amorphous Ge20Se59Te21; r2SCAN+rVV10 (remark: a learned potential made the glass); phonon entropy at 300 K 5.17 k_B per atom; phonon zero-point energy 25.4 meV atom⁻¹
germanium-antimony-tellurium glass (5 at.% Ge, 33 at.% Sb and 62 at.% Te); r2SCAN+rVV10 (remark: a learned potential made the glass); phonon entropy at 300 K 6.05 k_B per atom; phonon zero-point energy 17.1 meV atom⁻¹
amorphous Hf82Zr18 oxide; r2SCAN+rVV10 (remark: a learned potential made the glass); phonon entropy at 300 K 2.42 k_B per atom; phonon zero-point energy 67.7 meV atom⁻¹
Ti-Pb-Nb-O glass (cation ratio Ti:Pb:Nb = 71:20:9); r2SCAN+rVV10 (remark: a learned potential made the glass); phonon entropy at 300 K 2.44 k_B per atom; phonon zero-point energy 68.9 meV atom⁻¹